DFT results

When a neutral vacancy on the Cd sublattice (6-fold site) in CdZnSiO₄ in Cm (relative to the pure elements, supercell of 28 atoms) is calculated with DFT-HSE06 (remark: doubtful: it includes the strain energy of another functional's geometry), the formation energy is 4.90 eV.
When CeEu₂Si₄ in Immm is calculated with DFT-r2SCAN, the interband ε2 (0.5 eV) is 47, the interband ε2 (0.75 eV) is 35, the interband ε2 (1 eV) is 28, the interband ε2 (1.25 eV) is 22, the interband ε2 (1.5 eV) is 17 and the interband ε2 (2 eV) is 11.
We ran dielectric-dependent PBE0 on the Ga₂AsP–AlN interface (remark: a learned potential made the glass; this method failed its lab check) and found that its theoretical insulator gap is 3.638 eV.
We ran r2SCAN+rVV10 on TeSe₂ in R3̄m and found that its mean Bader charge (Te) is 0.88 e and its mean Bader charge (Se) is -0.44 e.
We ran r2SCAN + SOC on Y₂MoCrC₃ in Cm and found that its magnetic anisotropy constant is 0.14 MJ/m³, its magnetic anisotropy energy is 0.086 meV per magnetic atom and its spin magnetisation is 0.11 T.
We ran DFT-r2SCAN on Hf₅Fe₄Pt in P4/mmm and found that its log moment slope with log volume is 2.68 and its hydrostatic bulk modulus is 160 GPa.
When Ca2PtSb2 in C2/m is calculated with r2SCAN+rVV10, the mean Bader basin volume (Ca) is 14.6 Å³, the mean Bader basin volume (Pt) is 28.8 Å³ and the mean Bader basin volume (Sb) is 34.1 Å³.
When CoFe₂Cu₂ in P2/m is calculated with PET-OMat-S (machine-learned potential), the formation energy is 0.12 eV/atom.
When RbLiYCl₅ in C2/c is calculated with r2SCAN+rVV10, the hole mass (along b) is 5.0 m_e, the hole mass (at 3° from the normal to the bc plane) is 5.7 m_e and the hole mass (at 3° from c) is 19 m_e.
When NaBaHgAs in F-43m is calculated with DFT-HSE06, the theoretical least direct gap is 1.35 eV, the theoretical band gap with spin-orbit coupling is 1.05 eV and the theoretical least direct gap with spin-orbit coupling is 1.21 eV.
When LaSnO₂Br in Cm is calculated with MACE-MPA-0 (machine-learned potential), the volume is 21.1 Å³/atom.
When NiFeTe₃ in P6̄c2 is calculated with DFT-r2SCAN, the states at Fermi level with spin-orbit coupling is 0.64 per eV per atom.